Simulation summary

Ag2ScInO4 (space group P-3m1) by r2SCAN => formation energy -1.87 eV per atom
Ca2Cu2Zn15 (space group R-3m) by r2SCAN => formation energy -0.19 eV per atom
K2O2 (space group Cmce) by r2SCAN => formation energy -1.19 eV per atom [experimental value: formation enthalpy = -494.1 kJ/mol (298.15 K)]
Ga4Ni2CoSc (space group R-3m, no. 166) by r2SCAN => formation energy -0.40 eV per atom
Pt5GeSi (space group P4/mmm, no. 123) by r2SCAN => formation energy -0.46 eV per atom
Ag4PdCu (space group Pmmm, no. 47) by SevenNet-0 (machine-learned potential) => formation energy 0.02 eV per atom
TiZrHfN3 (space group P63mc, no. 186) by PET-OMat-S (machine-learned potential) => formation energy -1.70 eV per atom
TaGaCl6 (space group R-3, no. 148) by r2SCAN+rVV10 => formation energy -1.43 eV per atom
Zr2TiNiPd3As4 (space group Pm) by r2SCAN => formation energy -0.83 eV per atom
Cu2RbSbSe4 (space group P3121, no. 152) by r2SCAN => formation energy -0.45 eV per atom
Sn2CuHf6 (space group P-62m, no. 189) by r2SCAN+rVV10 => formation energy -0.34 eV per atom
C17H10N4O5 (space group C2/c) by r2SCAN+rVV10 => formation energy -0.24 eV per atom
In9Mg (space group P2/m, no. 10) by r2SCAN+rVV10 => formation energy -0.03 eV per atom
Ca5Ge3O11 (space group P-1, no. 2) by r2SCAN => formation energy -2.72 eV per atom
VAgK2S4 (space group Fddd, no. 70) by PBEsol => formation energy -0.95 eV per atom
Ir2VTa3 (space group Fmm2, no. 42) by PBEsol => formation energy -0.31 eV per atom
otavite (cadmium carbonate) by SCAN => formation energy -1.52 eV per atom [experimental value: formation enthalpy = -750.6 kJ/mol (otavite, 298 K)]
InAlSb2 (space group P-4m2) by r2SCAN+rVV10 => formation energy -0.21 eV per atom
Ho7PtI12 (space group R-3) by r2SCAN+rVV10 => formation energy -1.49 eV per atom
Y5Bi4Sb (space group I4/m) by r2SCAN+rVV10 => formation energy -1.19 eV per atom
Zn2Rh4TiGe (space group P4/mmm, no. 123) by HSE06 => formation energy -0.88 eV per atom
Tl2WSe4 (space group Pnma) by r2SCAN => formation energy -0.48 eV per atom
Fe2RbCl8 (space group C2/m, no. 12) by r2SCAN+U+rVV10 => formation energy -1.11 eV per atom
NbTa3O5 (space group Cm, no. 8) by MACE-MPA-0 (machine-learned potential) (remark: doubtful: it relaxed to a cell whose proportions differ from the given one's by over 8%) => formation energy -2.04 eV per atom
ZrYSi2 (space group Pmc21, no. 26) by r2SCAN => formation energy -0.87 eV per atom
Ni2VGe (space group P21/m, no. 11) by LDA (remark: doubtful: it includes the strain energy of another functional's geometry) => formation energy -0.27 eV per atom
Cd2La (space group P6/mmm, no. 191) by BEEF-vdW => formation energy -0.37 eV per atom
CrCl3 (chromium(III) chloride) (space group C2/m, no. 12) by B3LYP (remark: it relaxed far from the starting structure) => formation energy -1.47 eV per atom [experimental value: formation enthalpy = -1.478 eV/atom (monoclinic, 298 K)]
AlSrGe3 (space group I4mm, no. 107) by r2SCAN => formation energy -0.28 eV per atom
Sn3Ni8 (space group C2/m, no. 12) by MS0 (remark: doubtful: it includes the strain energy of another functional's geometry) => formation energy -0.13 eV per atom
In2Fe (space group Fddd, no. 70) by PBEsol (remark: not the ground state) => formation energy 0.31 eV per atom
Cs3Bi2Cu3S6 (space group C2/m) by r2SCANh => formation energy -0.79 eV per atom